Simulation summary

## LuWO4 (P2/c), +2.4% biaxial strain in the (010) plane, other dimensions held
r2SCAN+D3(BJ) results
D(E) averaged from about 0.4 eV below to about 0.4 eV above EF: 0.411 states/eV per atom
strain energy: 17.61 meV/atom
avg. in-plane stress (+ = tension): 9.443 GPa

## monoclinic BaO6 (C2/c), shear strain of +2.4% between the [001] and [010] directions
PBEsol results
D(E) averaged from about 0.4 eV below to about 0.4 eV above EF: 0.729 states/eV per atom
strain energy: 0.389 meV/atom
shear component of the stress tensor: 0.434 GPa

## monoclinic Bi2Sn2InTl (Pm), m/n superlattice, m = 1, n = 1
optB86b-vdW results
remark: doubtful
D(E) averaged from about 0.4 eV below to about 0.4 eV above EF: 0.477 states/eV per atom

## CaPtGa (P-6m2), neutral Ca vacancy, 36-atom cell
r2SCAN+SOC results
D(E) averaged from about 0.4 eV below to about 0.4 eV above EF: 0.515 states/eV per atom